Calculated properties

Cs₂NaAlBr₃F₃ (Fmm2, orthorhombic) | PET-MAD-S 1.6 (machine-learned potential) | cell volume V: 1091 Å³ | number of atoms in the cell: 40 | volume per atom: 27.29 Å³
TiTa2Mo (P4/mmm) | PET-MAD-S 1.6 (machine-learned potential) | volume of the unit cell: 69.35 Å³ | number of atoms in the cell: 4
Mn₂Fe₂AlB₄ (Immm, orthorhombic) | DFT-r2SCAN | unit-cell volume (18 atoms): 160.2 Å³
SiWO5 (C2/c) | DFT-HSE06 | conventional cell volume (28 atoms): 359.0 Å³